Computed values

Zr$_{6}$CuAu$_{2}$ in No. 189 by DFT (r2SCAN) => unit cell volume (Z = 1) 184.6 Å³
NbGa$_{2}$ in No. 65 by DFT (r2SCAN) => unit cell volume 193.2 Å³, number of atoms in the cell 12
PuRh$_{2}$ in No. 227 by SOGGA => unit cell volume (Z = 8) 400.2 Å³, volume per atom 16.67 Å³
CGe2Si5 in R3m by SevenNet-0 (machine-learned potential) => unit cell volume (hexagonal axes, 24 atoms) 431.7 Å³
TlPbGeTe$_{3}$ in No. 11 by r²SCAN+rVV10 => unit cell volume (12 atoms) 402.7 Å³, volume per atom 33.56 Å³
Sc$_{4}$MgFe$_{2}$Ni in No. 139 by DFT (r2SCAN) => unit cell volume 286.9 Å³, number of formula units Z 2, volume per atom 17.93 Å³
HgSiCl$_{6}$ in No. 148 by DFT (r2SCAN) => unit cell volume (hexagonal axes) 544.4 Å³, number of formula units Z 3
LaYSeS in No. 8 by hybrid DFT (HSE06) => unit cell volume 195.0 Å³, number of formula units Z 2
Mn$_{3}$TiO$_{6}$ in No. 146 by r²SCAN+rVV10 => unit cell volume (hexagonal axes, 30 atoms) 308.1 Å³
BaCuGe in P63/mmc by DFT (r2SCAN) => unit cell volume 156.1 Å³, number of atoms in the cell 6
Pb$_{2}$GeSn in No. 25 by SOGGA11 => unit cell volume 280.1 Å³, number of formula units Z 2
ordered Na$_{0.8}$Li$_{0.2}$H in No. 71 by DFT (r2SCAN) => unit cell volume 254.2 Å³, number of atoms in the cell 20
Li$_{3}$Ir$_{2}$H$_{9}$ in No. 194 by DFT (r2SCAN) => unit cell volume 240.8 Å³, number of atoms in the cell 28
Rh$_{3}$CuGa$_{4}$ in No. 139 by MACE-MPA-0 (machine-learned potential) (remark: doubtful: it relaxed to a cell whose proportions differ from the given one's by over 8%) => unit cell volume (Z = 2) 223.2 Å³
CoIrAgAl$_{3}$ in No. 139 by vdW-DF3-opt1 => unit cell volume (Z = 4) 330.7 Å³
Pr$_{3}$Be$_{4}$Si$_{4}$ in No. 71 by DFT (r2SCAN) => unit cell volume 389.0 Å³, number of formula units Z 2
InGaSTe in No. 5 by PET-OMAD-S (machine-learned potential) => unit cell volume (16 atoms) 419.5 Å³, volume per atom 26.22 Å³
Ba2HgIrN in P4/mmm by r²SCAN+SOC => unit cell volume 129.7 Å³, number of atoms in the cell 5
orthorhombic nickel diselenide by r²SCAN+SOC => unit cell volume (Z = 2) 107.3 Å³, volume per atom 17.88 Å³
Co$_{4}$NiAg$_{3}$ in No. 65 by DFT-LDA => unit cell volume 197.9 Å³, number of atoms in the cell 16, volume per atom 12.37 Å³
YbBC in P-6m2 by r²SCAN+rVV10 => unit cell volume 30.12 Å³, number of atoms in the cell 3
FeIr3O6 in R3 by r²SCAN+U => unit cell volume (hexagonal axes, Z = 3) 325.2 Å³, volume per atom 10.84 Å³
Hg$_{2}$(BF$_{4}$)F$_{3}$ in No. 12 by HSE06+D3 => unit cell volume 676.8 Å³, number of atoms in the cell 40
HfPdNiAl in No. 164 by SevenNet-0 (machine-learned potential) => unit cell volume 126.8 Å³, number of atoms in the cell 8, volume per atom 15.85 Å³